Computed values

(001)-oriented MnCu4Te4 surface in I-42m, 17.7 Å thick / HSE06 (remark: doubtful: it includes the strain energy of another functional's geometry) / surface energy 0.39 J m-2
(111)-oriented L12 PdCo3 surface, 8.3 Å thick / r²SCAN / surface energy 1.89 J m-2
(021)-oriented Pt2Y3Si2 surface in Cmcm, terminated by a half layer of Pt over Y / r²SCAN / surface energy 1.38 J m-2
Mn2Al in I4/mmm, (105) surface / r²SCAN / surface energy 1.75 J m-2
(100)-oriented Au2TeO6 surface in P2_1/c / r2SCAN+D4 / surface energy 0.32 J m-2
(102)-oriented La2Te surface in Pnma / r2SCAN+rVV10 / surface energy 0.80 J m-2
(31-2)-oriented In2La5 surface in C2/c / r²SCAN / surface energy 0.83 J m-2
(001)-oriented RhSc3C4 surface in Immm / r²SCAN / surface energy 1.96 J m-2
(110)-oriented AlMoTaTi surface in P4mm, 9.2 Å thick / rev-vdW-DF2 (remark: doubtful: it includes the strain energy of another functional's geometry) / surface energy 2.38 J m-2
Sc4CN in P2/m, (100) surface / r²SCAN / surface energy 1.17 J m-2
(631)-oriented MnNb8 surface in I4/mmm / r²SCAN / surface energy 2.48 J m-2
KTlS in P21/m, (100) surface / r2SCAN+rVV10 / surface energy 0.28 J m-2
(01-12)-oriented AlFe4Si3 surface in R3 / r²SCAN / surface energy 2.10 J m-2
(10-11)-oriented Zn4KP3 surface in R-3m / r²SCAN / surface energy 0.49 J m-2
(100)-oriented AlIrMn6 surface in Amm2 / r²SCAN / surface energy 1.71 J m-2
(010)-oriented MoWS4 surface in Cmm2, terminated by 2 S over WMo / r2SCAN+rVV10 / surface energy 0.18 J m-2
(111)-oriented ScMnN2 surface in C2/m / r²SCAN / surface energy 0.89 J m-2
PbI2Cl2 in C2/c, (10-1) surface / r2SCAN+rVV10 (remark: perhaps lowered by a distortion) / surface energy 0.13 J m-2
Ru4CoAl5 in P4/mmm, (110) surface, 8.3 Å film / N12 / surface energy 2.55 J m-2
(100)-oriented HfLa3O surface in Pm-3m / r2SCAN+rVV10 / surface energy 1.12 J m-2
Fe14CoSi in Cmmm, (010) surface / r²SCAN / surface energy 2.51 J m-2
K6Ta3Nb3O12(BO3)4 in P-62m, (10-10) surface / r²SCAN / surface energy 1.06 J m-2
(10-11)-oriented GaZn2PtSc4 surface in R-3m, terminated by a half layer of Ga over Sc / r²SCAN / surface energy 1.54 J m-2
(101)-oriented SnCdLi2Ge surface in Imma / r²SCAN / surface energy 0.55 J m-2
(100)-oriented V2SiO4 surface in Pnma, terminated by V over 2 O / r2SCAN+U / surface energy 1.18 J m-2
(001)-oriented TaZnCuTe4 surface in I222 / r2SCAN+rVV10 / surface energy 0.16 J m-2
(100)-oriented Zn3Pt surface in I4/mmm, 5.6 Å thick / MACE-MPA-0 (machine-learned potential) / surface energy 1.18 J m-2
(10-11)-oriented AlB2-type tantalum diboride surface in P6/mmm, 8.3 Å thick / HSE06 (remark: doubtful: it includes the strain energy of another functional's geometry) / surface energy 1.67 J m-2
(010)-oriented TaMg2Cu3O6 surface in C2/m / r²SCAN / surface energy 0.90 J m-2
AgCd3InS5 in P1, (01-2) surface / r²SCAN (remark: perhaps lowered by a distortion) / surface energy 0.41 J m-2
(010)-oriented Ti3SiO surface in Cmcm, terminated by a half layer of O over Ti / r²SCAN / surface energy 2.03 J m-2
(021)-oriented α-PbO2-type germanium(IV) oxide surface / GGA-PBEsol / surface energy 1.20 J m-2